First-principles data

We ran r2SCAN, with independent particles on FeIr7 (No. 225) and found that its thin-film extinction coefficient (k) at λ = 193 nm is 1.99, its n_film(193 nm) is 1.03 and its film thickness required to reach an optical density of 3 at 193 nm is 57 nm.
We ran r2SCAN, with independent particles on RhIrIn2 (No. 225) and found that its thin-film extinction coefficient (k) at λ = 193 nm is 1.96, its n_film(193 nm) is 2.62 and its film thickness required to reach an optical density of 3 at 193 nm is 52 nm.